Simulation summary

tetragonal InZn4Y5 in P4/mmm, no. 123; r2SCAN; In 5p electron count per atom (filled states): 2.4; occupied In 5p band center relative to the Fermi level: -2.03 eV
K5SbO5 in C2; r2SCAN; K 3p electron count per atom (filled states): 5.9; occupied K 3p band centre relative to the VBM: -12.96 eV; Sb 5s electron count per atom (filled states): 0.8; occupied Sb 5s band centre relative to the VBM: -6.89 eV; Sb 5p electron count per atom (filled states): 1.2; occupied Sb 5p band centre relative to the VBM: -3.44 eV
monoclinic Fe8SiO12 in P2_1/m, no. 11; r2SCAN+U; Fe 3d electron count per atom (filled states): 5.9; occupied Fe 3d band centre relative to the VBM: -5.17 eV; Si 3p electron count per atom (filled states): 0.9; occupied Si 3p band centre relative to the VBM: -6.36 eV; O 2p electron count per atom (filled states): 5.2; occupied O 2p band centre relative to the VBM: -4.55 eV
monoclinic Sr2PtCmO6 in P2_1/c, no. 14; r2SCAN; Pt 5d electron count per atom (filled states): 7.4; occupied Pt 5d band center relative to the Fermi level: -4.19 eV; Cm 6d PDOS per atom integrated over occupied states: 1.4; band center ε_6d − E_F of occupied Cm states: -3.45 eV; Cm 5f PDOS per atom integrated over occupied states: 7.0; band center ε_5f − E_F of occupied Cm states: -1.62 eV
monoclinic PtCa2K3O6 in C2/m, no. 12; r2SCAN; K 3p electron count per atom (filled states): 5.9; occupied K 3p band center relative to the Fermi level: -13.19 eV; Pt 5d electron count per atom (filled states): 7.4; occupied Pt 5d band center relative to the Fermi level: -4.13 eV; O 2p electron count per atom (filled states): 5.1; occupied O 2p band center relative to the Fermi level: -2.26 eV
PtCuAu14 in Amm2; r2SCAN; Pt 5d electron count per atom (filled states): 9.2; occupied Pt 5d band center relative to the Fermi level: -2.44 eV; Cu 3d electron count per atom (filled states): 9.8; occupied Cu 3d band center relative to the Fermi level: -2.05 eV; Au 5d electron count per atom (filled states): 9.8; occupied Au 5d band center relative to the Fermi level: -4.26 eV
HgV2(P2O7)2 in P-1; r2SCAN+U; O 2p electron count per atom (filled states): 5.0; occupied O 2p band centre relative to the VBM: -4.85 eV
monoclinic TmRbBr4 in C2/c, no. 15; r2SCAN+rVV10; Rb 4p electron count per atom (filled states): 6.0; occupied Rb 4p band centre relative to the VBM: -9.14 eV; Tm 5d electron count per atom (filled states): 1.7; Br 4p electron count per atom (filled states): 5.5; occupied Br 4p band centre relative to the VBM: -1.18 eV
Ba3Ag3Zn in C2/m; r2SCAN; Ba 5p electron count per atom (filled states): 6.0; occupied Ba 5p band center relative to the Fermi level: -14.35 eV; Ag 4d electron count per atom (filled states): 9.9; occupied Ag 4d band center relative to the Fermi level: -4.97 eV; Zn 3d electron count per atom (filled states): 10; occupied Zn 3d band center relative to the Fermi level: -7.52 eV
monoclinic Sn2Ag2Ca in C2/m, no. 12; r2SCAN; Ag 4d electron count per atom (filled states): 9.8; occupied Ag 4d band center relative to the Fermi level: -4.99 eV; Sn 5s electron count per atom (filled states): 1.6; occupied Sn 5s band center relative to the Fermi level: -7.53 eV; Sn 5p electron count per atom (filled states): 3.4; occupied Sn 5p band center relative to the Fermi level: -2.49 eV
monoclinic ZnBa2F8 in C2/m, no. 12; r2SCAN; Ba 5p electron count per atom (filled states): 5.9; occupied Ba 5p band centre relative to the VBM: -8.44 eV; Zn 3d electron count per atom (filled states): 9.7; occupied Zn 3d band centre relative to the VBM: -4.73 eV; F 2p electron count per atom (filled states): 5.6; occupied F 2p band centre relative to the VBM: -1.46 eV
monoclinic Ga2Co2La2C in C2/m, no. 12; r2SCAN; Ga 4s electron count per atom (filled states): 1.2; occupied Ga 4s band center relative to the Fermi level: -6.46 eV; Ga 4p electron count per atom (filled states): 2.2; occupied Ga 4p band center relative to the Fermi level: -2.12 eV; C 2p electron count per atom (filled states): 3.1; occupied C 2p band center relative to the Fermi level: -3.77 eV
tetragonal Al4Zn3AuY2 in P-4m2, no. 115; r2SCAN; Y 4d electron count per atom (filled states): 2.3; occupied Y 4d band center relative to the Fermi level: -2.11 eV; Au 5d electron count per atom (filled states): 9.6; occupied Au 5d band center relative to the Fermi level: -5.57 eV; Zn 3d electron count per atom (filled states): 9.9; occupied Zn 3d band center relative to the Fermi level: -7.80 eV
cubic Mn4La3BaO12 in Im-3m, no. 229; r2SCAN+U; Mn 3d electron count per atom (filled states): 4.9; occupied Mn 3d band center relative to the Fermi level: -4.56 eV; O 2p electron count per atom (filled states): 5.0; occupied O 2p band center relative to the Fermi level: -4.01 eV
cubic Pt4UGe12 in Im-3, no. 204; r2SCAN; Ge 4s electron count per atom (filled states): 1.5; occupied Ge 4s band center relative to the Fermi level: -8.29 eV; Ge 4p electron count per atom (filled states): 2.6; occupied Ge 4p band center relative to the Fermi level: -3.30 eV
GaGeV8S16 in P-4m2; r2SCAN; V 3d electron count per atom (filled states): 3.8; occupied V 3d band centre relative to the VBM: -2.43 eV; S 3p electron count per atom (filled states): 4.6; occupied S 3p band centre relative to the VBM: -3.75 eV
tetragonal PaTl2RbF8 in I-4m2, no. 119; r2SCAN; Pa 6d electron count per atom (filled states): 1.3; occupied Pa 6d band centre relative to the VBM: -3.77 eV; Pa 5f electron count per atom (filled states): 1.3; occupied Pa 5f band centre relative to the VBM: -2.65 eV; F 2p electron count per atom (filled states): 5.5; occupied F 2p band centre relative to the VBM: -2.50 eV
Y3Co2Ni7 in R-3m; r2SCAN; Y 4d electron count per atom (filled states): 2.3; occupied Y 4d band center relative to the Fermi level: -2.68 eV; Co 3d electron count per atom (filled states): 7.8; occupied Co 3d band center relative to the Fermi level: -2.62 eV; Ni 3d electron count per atom (filled states): 8.8; occupied Ni 3d band center relative to the Fermi level: -2.09 eV
C21H16O in P-1; r2SCAN+rVV10; C 2p electron count per atom (filled states): 2.8; occupied C 2p band centre relative to the VBM: -5.05 eV; H 1s electron count per atom (filled states): 0.7; occupied H 1s band centre relative to the VBM: -5.98 eV; O 2p electron count per atom (filled states): 4.1; occupied O 2p band centre relative to the VBM: -5.78 eV
monoclinic Be2Na2F7 in C2/m, no. 12; r2SCAN; F 2p electron count per atom (filled states): 5.6; occupied F 2p band centre relative to the VBM: -1.66 eV
monoclinic PaIn3Pb2Te6 in C2/m, no. 12; r2SCAN+rVV10; Pa 6d electron count per atom (filled states): 2.9; Pa 5f electron count per atom (filled states): 1.7; occupied Pa 5f band centre relative to the VBM: -1.35 eV; Te 5s electron count per atom (filled states): 1.7; occupied Te 5s band centre relative to the VBM: -11.17 eV; Te 5p electron count per atom (filled states): 4.3
TiTaZn in Cmme; r2SCAN; Ti 3d electron count per atom (filled states): 3.0; occupied Ti 3d band center relative to the Fermi level: -1.36 eV; Ta 5d electron count per atom (filled states): 4.1; occupied Ta 5d band center relative to the Fermi level: -1.76 eV; Zn 3d electron count per atom (filled states): 10; occupied Zn 3d band center relative to the Fermi level: -7.55 eV
monoclinic Al2BaP2 in P2_1/m, no. 11; r2SCAN; Ba 5p electron count per atom (filled states): 6.0; occupied Ba 5p band centre relative to the VBM: -13.88 eV; Al 3p electron count per atom (filled states): 1.9; P 3p electron count per atom (filled states): 4.3; occupied P 3p band centre relative to the VBM: -2.99 eV
orthorhombic Ga2In8Mg in Cmmm, no. 65; r2SCAN; Ga 4p electron count per atom (filled states): 2.0; occupied Ga 4p band center relative to the Fermi level: -3.75 eV
cubic ZnPtNiSc in F-43m, no. 216; r2SCAN; Sc 3d electron count per atom (filled states): 2.0; occupied Sc 3d band center relative to the Fermi level: -2.85 eV; Ni 3d electron count per atom (filled states): 9.0; occupied Ni 3d band center relative to the Fermi level: -1.70 eV; Pt 5d electron count per atom (filled states): 9.1; occupied Pt 5d band center relative to the Fermi level: -3.87 eV
C16H20Mo6N6O22Zn in P-1; r2SCAN+rVV10; O 2p electron count per atom (filled states): 4.8; occupied O 2p band centre relative to the VBM: -2.57 eV; N 2p electron count per atom (filled states): 3.4; occupied N 2p band centre relative to the VBM: -5.38 eV; H 1s electron count per atom (filled states): 0.6; occupied H 1s band centre relative to the VBM: -6.27 eV
monoclinic Ni4ZrHf2As4 in Pm, no. 6; r2SCAN; Hf 5d electron count per atom (filled states): 3.2; occupied Hf 5d band center relative to the Fermi level: -3.34 eV; Zr 4d electron count per atom (filled states): 3.2; occupied Zr 4d band center relative to the Fermi level: -3.13 eV; Ni 3d electron count per atom (filled states): 8.9; occupied Ni 3d band center relative to the Fermi level: -2.31 eV
monoclinic ZnH2C4O4 in C2/c, no. 15; r2SCAN; O 2p electron count per atom (filled states): 4.8; occupied O 2p band centre relative to the VBM: -2.87 eV
tetragonal SnAl4Zn3Ba2 in P-4m2, no. 115; r2SCAN; Sn 5s electron count per atom (filled states): 1.3; occupied Sn 5s band center relative to the Fermi level: -7.81 eV; Sn 5p electron count per atom (filled states): 3.1; occupied Sn 5p band center relative to the Fermi level: -3.28 eV
orthorhombic ZnCu2GeSe2S2 in Fmm2, no. 42; r2SCAN; Ge 4p electron count per atom (filled states): 2.2; Se 4p electron count per atom (filled states): 4.8; occupied Se 4p band centre relative to the VBM: -3.84 eV; S 3p electron count per atom (filled states): 4.8; occupied S 3p band centre relative to the VBM: -4.45 eV
Ta4Nb5In in P4/mmm; r2SCAN; Ta 5d electron count per atom (filled states): 3.9; occupied Ta 5d band center relative to the Fermi level: -1.66 eV; Nb 4d electron count per atom (filled states): 4.3; occupied Nb 4d band center relative to the Fermi level: -1.77 eV; In 5s electron count per atom (filled states): 1.0; occupied In 5s band center relative to the Fermi level: -6.41 eV
monoclinic Bi3AsTe3 in P2_1/m, no. 11; r2SCAN+rVV10; Bi 6s electron count per atom (filled states): 1.9; occupied Bi 6s band centre relative to the VBM: -10.81 eV; Bi 6p electron count per atom (filled states): 2.6; occupied Bi 6p band centre relative to the VBM: -3.56 eV; As 4s electron count per atom (filled states): 1.8; occupied As 4s band centre relative to the VBM: -10.46 eV